Simulation summary

Y11PaTa3MoO28 (P2, No. 3) by r2SCAN → unit-cell volume 581.7 Å³, number of atoms in the cell 44
CsKMgSe2 (P-4m2, No. 115) by LDA → unit-cell volume (5 atoms) 163.7 Å³, volume per atom 32.75 Å³